Simulation summary

r²SCAN run on MnCr₂O₆ (space group C2/m, monoclinic) finished: net moment = 0.00 μB per formula unit
r²SCAN run on Mo₂GeB₂ (space group Pmmn, orthorhombic) finished: total spin moment = 0.00 μB per formula unit
r²SCAN run on FeNiGaAl (space group F-43m, cubic) finished: total spin moment = 0.00 μB/formula unit
r²SCAN+rVV10 run on SiAs₂S₅ (space group P2₁/c, monoclinic) finished: magnetic moment = 0.00 μB/formula unit